Task: estimate the DFT-r2SCAN result for Mn2Pt4Zn3 (space group C2/m, monoclinic).
Answer: formation energy -0.60 eV/atom

Task: estimate the DFT-r2SCAN result for Ru2AlP (space group Cmcm, orthorhombic).
Answer: formation energy -0.67 eV/atom

Task: estimate the DFT-r2SCAN result for Al3C (space group R-3m).
Answer: formation energy -0.01 eV/atom

Task: estimate the DFT-r2SCAN result for Co7Ni2 (space group P-31m, trigonal).
Answer: formation energy -0.01 eV/atom

Task: estimate the DFT-r2SCAN result for KZn2Po2 (space group P21/c, monoclinic).
Answer: formation energy -0.53 eV/atom

Task: estimate the r²SCAN+D4 result for Li2SO4·H2O (space group P21, monoclinic).
Answer: formation energy -1.77 eV/atom
Measurements on Li2SO4·H2O (P21) find a formation enthalpy of -414.8 kcal/mol for Li2SO4(H2O) (298 K).

Q: What does r²SCAN+D3(BJ) give for L12 TaIr3 (space group Pm-3m)?
A: The formation energy is -0.75 eV/atom.

Q: What does r²SCAN+rVV10 give for Cd4As2I3 (space group Pa-3, cubic)?
A: The formation energy is -0.45 eV/atom.